crystal, space group, case, theory, result
barium strontium sulfide BaSr3S4, "P4/mmm, #123", -, DFT (r2SCAN), lowest zone-center optical phonon frequency (negative if imaginary) 55.32 cm^-1
rock-salt ScN, -, +3% (110) biaxial strain, optB88-vdW, lowest zone-center optical phonon frequency (negative if imaginary) 190.9 cm^-1
WMoSe4, Cm, at 4 GPa, rVV10, lowest zone-center optical phonon frequency (negative if imaginary) 98.24 cm^-1
In2Al2PAs3, "P-4m2, #115", "biaxially strained by +2% in the (110) plane, cell otherwise fixed", DFT (r2SCAN), lowest zone-center optical phonon frequency (negative if imaginary) 60.46 cm^-1
CoCu2Al, Pmmm, -, DFT (PBEsol), lowest zone-center optical phonon frequency (negative if imaginary) 177.0 cm^-1; electron-phonon coupling constant λ 0.202; mean free path of electrons at 300 K 13.11 nm
TlSbTeO6, "P312, #149", -, DFT (LDA), lowest zone-center optical phonon frequency (negative if imaginary) 53.79 cm^-1
kesterite Ag2ZnSnTe4, -, -, DFT (PBEsol), lowest zone-center optical phonon frequency (negative if imaginary) 30.08 cm^-1